compound & symmetry & theory & r²SCAN-calculated overall uniaxial share of spin polarisation at the conduction band edge [%] & valence-band-edge valley splitting calculated with r²SCAN [meV] \\
\hline
lead bismuth oxyiodide & I4mm, No. 107 & r²SCAN with spin-orbit coupling & 50 & 23 \\